Calculated properties

| crystal | theory | remark | Allen-Feldman thermal conductivity at 100 K [W/(m·K)] | Allen-Feldman thermal conductivity at 150 K [W/(m·K)] | Allen-Feldman thermal conductivity at 200 K [W/(m·K)] | Allen-Feldman thermal conductivity at 250 K [W/(m·K)] | Allen-Feldman thermal conductivity at 400 K [W/(m·K)] | Allen-Feldman thermal conductivity at 500 K [W/(m·K)] |
|---|---|---|---|---|---|---|---|---|
| amorphous Si66Al26Ba8 oxynitride with 34% N | r2SCAN+rVV10 | a learned potential made the glass; this method failed its lab check; its conductivities tend to be low | 0.396 | 0.602 | 0.754 | 0.867 | 1.07 | 1.14 |
| amorphous GeO2–TiO2 (56 mol% GeO2, 44 mol% TiO2) | r2SCAN+rVV10 | a learned potential made the glass; this method failed its lab check; its conductivities tend to be low | 0.425 | 0.567 | 0.662 | 0.731 | 0.851 | 0.891 |